DFT results

With revPBE+D3(BJ), we obtain for B1 InAs a volume of the conventional unit cell (Z = 4) of 180.9 Å³. With DFT (r2SCAN), we obtain for NaMg6AlGe3O13(OH)F (P-1) a volume of the conventional unit cell (Z = 2) of 596.2 Å³ and a volume per atom of 11.04 Å³. Calculations on Cr2Pd6Pt (Fmmm) with DFT (r2SCAN) yield a volume of the conventional unit cell of 530.3 Å³, a number of atoms in the cell of 36 and a volume per atom of 14.73 Å³. Calculations on PtS2 (P-3m1, #164) with PET-OMat-S+D3(BJ) (machine-learned potential) yield a volume of the conventional unit cell (3 atoms) of 51.75 Å³ and a volume per atom of 17.25 Å³. Calculations on BiRhTe (P213, #198) with DFT (r2SCAN) yield a volume of the conventional unit cell of 283.3 Å³ and a number of atoms in the cell of 12. With BEEF-vdW, we obtain for Pt (Fm-3m, #225) a volume of the conventional unit cell of 63.73 Å³ and a number of atoms in the cell of 4. With MACE-MPA-0 (machine-learned potential), we obtain for B3AlNP3 (Amm2, #38) a volume of the conventional unit cell of 190.9 Å³ and a number of formula units Z of 2. With PBE0, we obtain for CsCl-type AgF a volume of the conventional unit cell of 27.28 Å³ and a number of formula units Z of 1. With DFT-PBEsol, we obtain for rock salt ZrC a volume of the conventional unit cell of 101.9 Å³ and a number of atoms in the cell of 8. With DFT (LDA), we obtain for NaF (F-43m, #216) a volume of the conventional unit cell of 123.1 Å³ and a number of formula units Z of 4. With DFT (r2SCAN), we obtain for KNaNiF6 (F-43m, #216) a volume of the conventional unit cell (36 atoms) of 470.3 Å³. With r2SCAN+D3(BJ)-ATM, we obtain for NbCl4 (C2/m, #12) a volume of the conventional unit cell (Z = 4) of 496.5 Å³ and a volume per atom of 24.83 Å³. Calculations on TaNb2O6 (P42/mnm, #136) with DFT (r2SCAN) yield a volume of the conventional unit cell (Z = 2) of 213.8 Å³. With rev-vdW-DF2, we obtain for TeS2 (P-3m1) a volume of the conventional unit cell of 72.96 Å³, a number of atoms in the cell of 3 and a volume per atom of 24.32 Å³. With DFT (r2SCAN), we obtain for FeSi-type RhSi a volume of the conventional unit cell of 102.6 Å³, a number of formula units Z of 4 and a volume per atom of 12.83 Å³. With DFT-PBEsol, we obtain for WRu2Ir (P4/mmm, #123) a volume of the conventional unit cell (4 atoms) of 56.10 Å³ and a volume per atom of 14.03 Å³. With r2SCAN+U, we obtain for MnOsO4 (I41md, #109) a volume of the conventional unit cell of 254.4 Å³ and a number of atoms in the cell of 24. Calculations on SnCuO2 (P4mm, #99) with rVV10 yield a volume of the conventional unit cell (4 atoms) of 64.65 Å³ and a volume per atom of 16.16 Å³. Calculations on Al4In3GaN8 (Cm) with DFT-PBEsol (remark: doubtful: it relaxed to a cell whose proportions differ from the given one's by over 8%) yield a volume of the conventional unit cell of 396.3 Å³, a number of formula units Z of 2 and a volume per atom of 12.39 Å³. With r2SCAN+rVV10, we obtain for TiO(SO4) (P21/c) a volume of the conventional unit cell (28 atoms) of 328.2 Å³. With DFT-PBE, we obtain for cubic SnTe a volume of the conventional unit cell of 261.4 Å³ and a number of atoms in the cell of 8. Calculations on SrAlSnH (P3m1, #156) with DFT (r2SCAN) yield a volume of the conventional unit cell (Z = 1) of 89.64 Å³. Calculations on Pt3Si7 (Im-3m, #229) with DFT (r2SCAN) yield a volume of the conventional unit cell (Z = 4) of 634.4 Å³. With DFT (LDA), we obtain for SrYGa4 (I-4m2, #119) a volume of the conventional unit cell of 259.1 Å³, a number of atoms in the cell of 12 and a volume per atom of 21.59 Å³.